Computed values

| Crystal | Space group | Case | Functional | Bulk CBM minus lowest unoccupied surface-state energy [eV] | Tensile surface stress τ averaged over in-plane directions [N/m] |
|---|---|---|---|---|---|
| Ca3As2 | P-3m1 | (10-10) surface, ending in half a plane of Ca over CaAs | r²SCAN+rVV10 | 0.47 | 0.1 |
| rhombohedral YAg3Te3 | No. 148 | (2-1-16) surface plane, outermost layer Ag2Te2, subsurface AgTe | r²SCAN+rVV10 | 0.14 | -0.1 |
| triclinic C8H9CoNO6 | No. 2 | (1 0 0) surface plane, outermost layer H (out of CH), subsurface O, H, H, O, H, HN, O, CoH, C (out of CH) and HO | r²SCAN+rVV10 | 0.13 | 0.0 |